Compound & Symmetry & Method & Remark & Result \\
\hline
Cd2 Cs2 Mg1 Se4 & C2/m & r2SCAN+rVV10 & - & cell volume 542.9 Å³; number of atoms in the cell 18 \\
β1-trinickel silicide & - & LDA & - & unit-cell volume (Z = 1) 40.28 Å³; volume per atom 10.07 Å³ \\
AlB2-type HfB2 & P6/mmm & PET-MAD-S 1.6 (machine-learned potential) & - & unit cell volume 29.33 Å³; number of formula units Z 1; volume per atom 9.775 Å³ \\
B1 Ga1 N1 Sb1 & Pmc2$_1$ & PBEsol & - & unit cell volume 129.1 Å³; number of atoms in the cell 8 \\
Ga2 N7 Sc5 & C2/m & HSE06 & - & unit cell volume 302.8 Å³; number of atoms in the cell 28 \\
LaAl4Si3 & P-3 & PBEsol & - & cell volume V 990.7 Å³; number of atoms in the cell 48 \\
C2 Ta1 Zr1 & P$\bar{3}$m1 & PBEsol & - & volume of the conventional unit cell (Z = 3) 141.3 Å³ \\
Lu1 P2 Ti2 Zr1 & I4mm & r2SCAN & - & volume of the conventional unit cell (Z = 2) 205.0 Å³; volume per atom 17.08 Å³ \\
Ag4 Ho3 Sb4 & P$\bar{4}$3m & r2SCAN & - & cell volume V 281.5 Å³; number of formula units Z 1; volume per atom 25.59 Å³ \\
Au1 In1 & P4/nmm & r2SCAN & - & unit cell volume 87.52 Å³; number of atoms in the cell 4 \\
Au1 Cu1 Hf6 & Pm$\bar{3}$ & r2SCAN & - & volume of the unit cell (Z = 1) 158.2 Å³ \\
magnesium germanide & Pnma & PBEsol & - & unit cell volume (Z = 4) 238.4 Å³ \\
Mg4 O5 Zn1 & I4/m & PBEsol+U & - & conventional cell volume 188.6 Å³; number of formula units Z 2; volume per atom 9.431 Å³ \\
Hg2 S1 Te1 & P$\bar{4}$m2 & PBE+D4+SOC & - & unit-cell volume 120.7 Å³; number of formula units Z 1 \\
Bi1 Li2 S4 Y1 & C2/m & PET-MAD-S 1.6+D3(BJ) (machine-learned potential) & - & cell volume (Z = 2) 326.3 Å³; volume per atom 20.39 Å³ \\
Ba2 Cl1 P1 & R$\bar{3}$m & PET-OMAD-S (machine-learned potential) & - & volume of the conventional unit cell (hexagonal axes, Z = 3) 410.3 Å³; volume per atom 34.19 Å³ \\
Bi4O5S & Ccc2 & r2SCAN+rVV10 & - & unit cell volume 2766 Å³; number of formula units Z 16 \\
MgZnSi2O6 & C2/c & MACE-MPA-0 (machine-learned potential) & - & unit cell volume 458.3 Å³; number of atoms in the cell 40 \\
Ga3 Ni2 V1 & P4/mmm & r2SCAN & - & cell volume (Z = 1) 75.19 Å³ \\
SrCuNiZn2 & Cmcm & HSE06 & - & unit cell volume (Z = 4) 375.3 Å³; volume per atom 18.77 Å³ \\
InVC2 & P63mc & PBEsol & - & cell volume (Z = 2) 108.8 Å³; volume per atom 13.60 Å³ \\
Ga3 La1 Zn1 & I$\bar{4}$m2 & PET-MAD-S 1.6 (machine-learned potential) & - & volume of the conventional unit cell 195.9 Å³; number of atoms in the cell 10; volume per atom 19.59 Å³ \\
Cd2 Cr1 Mn1 Pt2 & R3m & PET-OMat-S (machine-learned potential) & not the ground state & unit cell volume (hexagonal axes, Z = 3) 382.7 Å³ \\
Co1 Fe2 Pd5 & P4/mmm & EAM (force field) & - & conventional cell volume 109.2 Å³; number of atoms in the cell 8 \\
Ag1 Hf2 Ir1 & P4/mmm & r2SCAN+D3(BJ)+SOC & - & volume of the unit cell 72.00 Å³; number of formula units Z 1 \\
CuPt-ordered Ga2PAs & R3m & PET-MAD-S 1.6 (machine-learned potential) & - & unit cell volume (hexagonal axes) 257.9 Å³; number of formula units Z 3 \\
C2N2 & Pbca & HSE06+D3 & - & unit cell volume (Z = 4) 278.9 Å³ \\
chalcopyrite cadmium germanium arsenide & I$\bar{4}$2d & PET-MAD-S 1.6 (machine-learned potential) & - & cell volume (Z = 4) 404.3 Å³ \\
Ni8 Rh1 V2 & C2/m & r2SCAN & - & conventional cell volume 244.9 Å³; number of formula units Z 2; volume per atom 11.13 Å³ \\
Ag1 Au1 Mg5 Zn5 & Pm & PBEsol & - & unit-cell volume 211.8 Å³; number of formula units Z 1; volume per atom 17.65 Å³ \\
rutile platinum(IV) oxide & P4$_2$/mnm & MACE-MPA-0 (machine-learned potential) & - & cell volume V (6 atoms) 67.73 Å³ \\
zirconium orthosilicate & C2/c & PBEsol & doubtful: it relaxed to a cell whose proportions differ from the given one's by over 8% & volume of the conventional unit cell 234.8 Å³; number of formula units Z 4 \\